First-principles data

Task: estimate the HSE06 hybrid DFT result for a gallium–oxygen divacancy in InGaZnO4 in P2/m (ordered mixed crystal) (remark: the host may rearrange around v_Ga–v_O(+2); a lower state of v_Ga–v_O(+2) may be missing).
Answer: metastable transition level above valence band (+2/+1) 1.20 eV and metastable transition level below conduction band (+2/+1) 1.78 eV